Calculations on GaTi4GeN2 (P-6m2, hexagonal) with r2SCAN yield a wavelength (dip in reflectance) of 700 nm and a reflectance (dip in reflectance) of 50 %.

Calculations on vacancy-mediated La diffusion on the B sublattice in zinc-blende boron arsenide (F-43m, cubic) (q = -3) with HSE06 yield a migration barrier (in all three dimensions) of 3.37 eV.

With HSE06, we obtain for C10H10LiNO3 (C2, monoclinic) a calculated band gap of 2.97 eV.

Calculations on Al7Ag5Ca (Imm2, orthorhombic) with r2SCAN yield a reflectance (450 nm) of 68 %, a reflectance (550 nm) of 66 %, a reflectance (633 nm) of 66 % and a reflectance (650 nm) of 66 %.

With r2SCAN, we obtain for Au4La2GeSi3 (P-4m2, tetragonal) a permittivity at 633 nm (ε1) of 5.7 and a permittivity at 633 nm (ε2) of 20.

Calculations on BeAl2TeSe3 (P1) with PBEsol yield a mean electronic relative permittivity of 6.962 and a long-wavelength refractive index (mean over directions) of 2.639.

Calculations on WSc3N5 (R-3, rhombohedral) with r2SCAN yield a calculated least direct gap of 1.79 eV.

Calculations on CuCo2 (P-3m1, trigonal) with r2SCAN + SOC yield a spin magnetisation of 1.26 T.

With r2SCAN+rVV10, we obtain for Bi3In3Se8 (R-3m) a width of the hyperbolic range of photon energy of 0.00 eV, a chroma C* of 3, a lightness L* of 67, a redness a* of -1, a yellowness b* of -3 and a least plasma energy over polarisations of 2.17 eV.

Calculations on MoBaTl2Br8 (P2/m, monoclinic) with HSE06 yield a calculated band gap of 0.00 eV.

With r2SCAN, we obtain for Hg3S2Te (R3m, rhombohedral) (remark: without LO-TO splitting) a highest zone-center phonon of 267 cm-1.

Calculations on NiAg2Sn2 (P-6m2) with r2SCAN-L yield a volume of 19.5 Å³/atom.